Simulation summary

1. BaRhHf7O16 in P1: r2SCAN0 (remark: the magnetic order is undecided) net magnetic moment 1.0 μB per formula unit
2. tetragonal As1 Mn1 W1 in #129: HSE (remark: not the ground state) total spin moment 3.59 μB per formula unit
3. Mg2Co in Fddd: r²SCAN magnetic moment 1.09 μB/formula unit
4. Mo2PdTe3Se3 in R3: DFT-LDA total magnetic moment 0.00 μB/formula unit
5. monoclinic Bi1 In1 O8 Ta2 in #13: r2SCAN+rVV10 total magnetic moment 0.00 μB/formula unit
6. TiAg in Pmma: LDA (VWN) (remark: doubtful: the result may owe much to the strain of another method's geometry; another spin order may be lower) total magnetic moment 0.59 μB per formula unit
7. MgIn2 in Pnma: r²SCAN total magnetic moment 0.00 μB per formula unit
8. orthorhombic Fe1 Pt1 in #51: HSE total moment μ_tot 0.00 μB per formula unit